Computed values

- MoO(OH) (space group Pnma): r²SCAN+U unit cell volume (Z = 4) 157.0 Å³
- Ca₂MgN₆C₆O₆ (space group R3̄): DFT-r2SCAN unit cell volume (hexagonal axes, Z = 3) 631.9 Å³, volume per atom 10.03 Å³
- LiBrO₃ (space group R3m): DFT-r2SCAN unit cell volume (hexagonal axes, 15 atoms) 246.2 Å³
- Ir₄Co₆NiPtAl₄ (space group Fmmm): DFT-PBEsol unit cell volume (Z = 4) 792.0 Å³, volume per atom 12.38 Å³
- Tl₂HfBr₂I₄ (space group C2/m): DFT-PBEsol unit cell volume (18 atoms) 647.2 Å³
- MgMn3C (space group P4mm): DFT-r2SCAN unit cell volume 66.95 Å³, number of atoms in the cell 5
- Cd₈S₅Se₂Te (space group P3m1): DFT-PBEsol unit cell volume 427.5 Å³, number of formula units Z 1
- half-Heusler ZrRhSb: DFT-r2SCAN unit cell volume 249.6 Å³, number of atoms in the cell 12
- ZrTaSi (space group P4/nmm): PET-OMat-S (machine-learned potential) unit cell volume 109.8 Å³, number of formula units Z 2, volume per atom 18.30 Å³
- rock salt LaN: DFT-HSE06 unit cell volume (8 atoms) 147.8 Å³
- Sn₂Pb₂SSe₃ (space group R3m): revTPSS unit cell volume (hexagonal axes, 24 atoms) 652.9 Å³
- Nb₂AsP (space group P1): DFT-PBEsol unit cell volume 261.4 Å³, number of formula units Z 4
- RaH₂ (space group P6₃/mmc): DFT-r2SCAN unit cell volume 113.8 Å³, number of atoms in the cell 6
- InGa₅P₂As₄ (space group Pm): DFT-HSE06 unit cell volume 275.0 Å³, number of atoms in the cell 12
- Pb₂TiSnO₆ (space group P4/mmm): DFT-PBEsol unit cell volume (Z = 1) 128.1 Å³, volume per atom 12.81 Å³
- B2 MgAu (space group Pm-3m): DFT-PBE unit cell volume (2 atoms) 36.14 Å³
- cubic KTaO₃: r²SCANh unit cell volume 63.10 Å³, number of atoms in the cell 5
- HgVO3 (space group P-1): HSE06+D3(BJ) unit cell volume 142.7 Å³, number of atoms in the cell 10
- B33 HfPt (space group Cmcm): DFT-PBE unit cell volume 151.9 Å³, number of atoms in the cell 8
- cubic CsPbBr₃ (space group Pm3̄m): TPSS unit cell volume (5 atoms) 217.8 Å³, volume per atom 43.56 Å³
- PtCuAl4 (space group I422): PET-MAD-S 1.6 (machine-learned potential) unit cell volume 184.0 Å³, number of atoms in the cell 12
- B2 NiAl (space group Pm3̄m): rSCAN unit cell volume 23.49 Å³, number of formula units Z 1, volume per atom 11.75 Å³
- Mg₃LaSc₂ (space group P4/mmm): HSE12+SOC unit cell volume (6 atoms) 155.8 Å³
- Mg2Ta2O7 (space group Fd-3m): DFT-PBEsol unit cell volume (88 atoms) 1056 Å³, volume per atom 12.00 Å³